Simulation summary

PBEsol predicts that Mg2PbZn2Te5 [I-4m2] has a cell volume V (20 atoms) of 666.7 Å³.
PET-OMAD-S (machine-learned potential) predicts that TiAl2 [Cmcm] has a volume of the unit cell (12 atoms) of 189.7 Å³.
r2SCAN+rVV10 predicts that ordered YAs0.2Sb0.8 [I4/mmm] has a cell volume (20 atoms) of 571.1 Å³.
r2SCAN predicts that low-temperature Mn4Al11 has a cell volume V (Z = 1) of 213.5 Å³.
PBEsol gives InB3Sb4 [P-4m2] a volume of the unit cell (8 atoms) of 170.0 Å³.
PET-OMat-S (machine-learned potential) gives Au2BrI [R3m] a unit cell volume (hexagonal axes) of 394.3 Å³ and a number of formula units Z of 3.
HSE06 gives Zn4Be6Ge3Si7N20 [Pc] a cell volume of 748.8 Å³ and a number of formula units Z of 2.
r2SCAN predicts that YTa2Os3 [P4/mmm] has a unit cell volume of 104.9 Å³, a number of formula units Z of 1 and a volume per atom of 17.49 Å³.
r2SCAN+U gives Ag7CoF12 [P-1] a cell volume of 278.2 Å³ and a number of atoms in the cell of 20.
PBEsol predicts that Sc8Pt6SnGe [Fmm2] has a conventional cell volume of 1198 Å³, a number of formula units Z of 4 and a volume per atom of 18.72 Å³.
PET-MAD-S 1.6 (machine-learned potential) predicts that MgZnLa2Ge2 [Immm] has a volume of the conventional unit cell (12 atoms) of 289.0 Å³.
PBE predicts that hexagonal lanthanum oxysulfide [P-3m1] has a cell volume V (5 atoms) of 99.80 Å³.
SevenNet-0 (machine-learned potential) predicts that Heusler MnRh2Ge [Fm-3m] has a unit cell volume of 225.7 Å³, a number of formula units Z of 4 and a volume per atom of 14.10 Å³.
PET-OMAD-S (machine-learned potential) predicts that WGeSi [I4mm] has a unit cell volume (Z = 2) of 84.82 Å³ and a volume per atom of 14.14 Å³.
vdW-DF2 predicts that Cs2MoCl5 [P4/mmm] (remark: not the ground state) has a cell volume V (8 atoms) of 287.5 Å³.
r2SCAN gives Fe4ZnGaN2 [P-6m2] a volume of the conventional unit cell (Z = 1) of 85.84 Å³ and a volume per atom of 10.73 Å³.